DFT results

compound, symmetry, method, result
SrMg₃Zn₂, C2/m, r²SCAN, colour CIELAB (L*) 87; colour CIELAB (a*) 1; colour CIELAB (b*) 1; colour CIELAB (C*) 1
IO₂, P2₁/c, r2SCAN+rVV10 and r2SCAN, electron Frohlich coupling 2.65; electron polaron binding 117 meV; electron polaron mass 1.9 m_e; hole Frohlich coupling 2.48; hole polaron binding 109 meV; hole polaron mass 1.6 m_e